Calculated properties

1. AlZnSbTe (space group Pmc2$_{1}$): r2SCAN+rVV10 M$_{tot}$ per f.u. 0.00 μB
2. TaTiO$_{4}$ (space group Cmmm): WC magnetic moment 0.64 μB/formula unit
3. TiVO3 (space group R3c): TASK (remark: not the ground state) total magnetic moment per formula unit 3.0 μB
4. V6NiAs (space group Pm-3): DFT-r2SCAN M$_{tot}$ per f.u. 3.27 μB
5. RuLaBa$_{2}$O$_{6}$ (space group P-1): PBEsol+SOC (remark: not the ground state) magnetic moment 2.97 μB per formula unit
6. AlInTe$_{2}$ (space group I4/mcm): r2SCAN+rVV10 magnetic moment 0.00 μB per formula unit
7. Ba7LuAl16O32 (space group P1): DFT-r2SCAN (remark: the magnetic order is undecided) net moment 1.00 μB/formula unit
8. Pb$_{8}$TlCs$_{8}$Br$_{23}$ (space group Cm): r2SCAN+rVV10 magnetic moment per formula unit 0.00 μB
9. FeCoSi (space group Pnma): DFT-r2SCAN net magnetic moment 3.4 μB per formula unit
10. MnYCsCl$_{6}$ (space group P312): DFT-r2SCAN magnetic moment 5.00 μB per formula unit
11. VAl$_{2}$MnSe$_{5}$ (space group Pm): DFT-r2SCAN magnetic moment 0.00 μB/formula unit
12. Al$_{2}$La$_{2}$SrSiO$_{9}$ (space group I4/mmm): DFT-HSE06 net magnetic moment 0.00 μB per formula unit
13. Cu$_{2}$AgSbTe$_{4}$ (space group I-42m): DFT-r2SCAN total spin moment 0.00 μB per formula unit
14. NpK$_{3}$Sb$_{2}$Te$_{6}$ (space group C2/m): r2SCAN+rVV10 net moment 0.00 μB/formula unit
15. SnCu$_{2}$Co (space group P4/mmm): revTPSS net magnetic moment 0.48 μB/formula unit
16. NbTl$_{3}$O$_{4}$ (space group Pmn2$_{1}$): DFT-HSE06 total moment μ$_{tot}$ 0.00 μB per formula unit
17. NbTi$_{5}$O$_{12}$ (space group C2/m): DFT-r2SCAN (remark: the magnetic order is undecided) total spin moment 0.94 μB per formula unit
18. Hf$_{3}$MnSe$_{7}$ (space group P-3): r2SCAN+rVV10 magnetic moment per formula unit 0.00 μB
19. NiPt$_{5}$V$_{2}$Si$_{8}$ (space group Pm): DFT-PBEsol (remark: another spin order may be lower) net moment 0.98 μB/formula unit
20. PdCo$_{4}$Fe (space group P3m1): DFT-PBEsol (remark: another spin order may be lower) total magnetic moment 9.25 μB per formula unit
21. Cu$_{2}$LaB$_{2}$C (space group I4/mmm): DFT-r2SCAN magnetic moment 0.00 μB per formula unit
22. Ni$_{2}$Pt (space group I4/mmm): WC total moment μ$_{tot}$ 1.50 μB per formula unit
23. ferberite (WFeO$_{4}$): rVV10 (remark: in its own antiferromagnetic order) net moment per formula unit 0.00 μB
24. spinel Fe$_{2}$MnO$_{4}$: LDA (VWN) (remark: not the ground state) total moment μ$_{tot}$ 10.59 μB per formula unit
25. Ti$_{2}$RbCl$_{6}$ (space group C2/m): r2SCAN+U+rVV10 M$_{tot}$ per f.u. 3.00 μB
26. Hg3ZnAs2Br2 (space group Pc): DFT-r2SCAN magnetic moment 0.00 μB/formula unit
27. SnSr$_{2}$GeO$_{6}$ (space group I4/m): DFT-HSE06 magnetic moment per formula unit 0.00 μB
28. Ir$_{5}$Fe$_{3}$ (space group Cmmm): DFT-r2SCAN magnetic moment 0.00 μB/formula unit
29. InPt$_{2}$Zr$_{2}$ (space group P4$_{2}$/mnm): DFT-r2SCAN M$_{tot}$ per f.u. 0.00 μB
30. NiTi$_{5}$Sb$_{3}$ (space group P6$_{3}$/mcm): DFT-r2SCAN (remark: the magnetic order is undecided) magnetic moment 0.00 μB/formula unit
31. MgFe2O4 (space group Fd-3m): r2SCAN+U total magnetic moment 0.00 μB per formula unit
32. TaNiAl (space group Pnma): DFT-r2SCAN total moment μ$_{tot}$ 0.00 μB per formula unit